Calculated properties

According to r2SCAN, VMn2Al5 (I4/mmm, no. 139) has a formation energy per atom of -0.30 eV per atom. According to r2SCAN, Pb6Bi4SnTe11Se2 (P-1) has a formation energy per atom of -0.38 eV per atom.